## copper beryllium oxide (Cu3BeO4) (space group P42/mmc)
HSE results
magnetic moment per formula unit: 0.00 μB